First-principles data

| Formula | Space group | Functional | Remark | Ratio of bulk to shear moduli (K/G) | Speed of sound (longitudinal) [km/s] | v_t [km/s] | Debye sound velocity v_D [km/s] | T_Debye [K] | Minimum lattice thermal conductivity [W/m-K] |
|---|---|---|---|---|---|---|---|---|---|
| TlUH2Br8 | P-1, no. 2 | r2SCAN+rVV10 | - | 2.72 | 1.81 | 0.90 | 1.01 | 95 | 0.20 |
| Mg2InSn3 | P4/mmm, no. 123 | DFT (r2SCAN) | metallic, and in good metals electrons carry most of the heat | 5.38 | 3.14 | 1.21 | 1.37 | 140 | 0.36 |
| Y2Al3Ge2 | C2/m | DFT (r2SCAN) | metallic, and in good metals electrons carry most of the heat | 1.38 | 5.86 | 3.56 | 3.93 | 433 | 0.99 |
| MnCo2Ni8 | C2/m, no. 12 | DFT (r2SCAN) | metallic, and in good metals electrons carry most of the heat | 2.05 | 6.16 | 3.35 | 3.74 | 503 | 1.5 |
| C12H12F12 | P-1, no. 2 | r2SCAN+rVV10 | - | 2.22 | 3.29 | 1.74 | 1.95 | 278 | 0.87 |
| Sc3IrCu2Al3 | P-62m, no. 189 | DFT (r2SCAN) | metallic, and in good metals electrons carry most of the heat | 2.70 | 5.39 | 2.68 | 3.01 | 349 | 0.91 |
| Zr4BN2 | Cmcm | DFT (r2SCAN) | metallic, and in good metals electrons carry most of the heat | 1.69 | 7.29 | 4.20 | 4.66 | 572 | 1.5 |
| La2Ir3CuAl4 | P-4m2 | DFT (r2SCAN) | metallic, and in good metals electrons carry most of the heat | 5.68 | 4.12 | 1.56 | 1.77 | 197 | 0.57 |
| C13H5F5O2 | P21 | r2SCAN+rVV10 | - | 2.16 | 3.39 | 1.81 | 2.02 | 276 | 0.82 |
| Mo5N6 | P6_3/mcm, no. 193 | DFT (r2SCAN) | metallic, and in good metals electrons carry most of the heat | 1.47 | 8.69 | 5.19 | 5.75 | 783 | 2.2 |
| Ca4AuIn3 | P4/mmm, no. 123 | DFT (r2SCAN) | metallic, and in good metals electrons carry most of the heat | 1.90 | 3.63 | 2.02 | 2.25 | 223 | 0.47 |
| ScZrTi2Sb2 | I4mm, no. 107 | DFT (r2SCAN) | metallic, and in good metals electrons carry most of the heat | 1.92 | 5.35 | 2.97 | 3.30 | 357 | 0.83 |